Computed values

| Compound | Space group | Method | Result |
|---|---|---|---|
| Ba2CdBiAs | Cmc2_1 | r2SCAN+rVV10 | formation energy -1.1 eV per atom |
| AgCrHfS4 | Cm | r2SCAN and PBEsol+U | electronic permittivity 10.7; ionic permittivity 13.2; refractive index 3.28; birefringence 0.513; reflectance below the gap 0.283; electronic polarisability 25.9 Å³ per formula unit |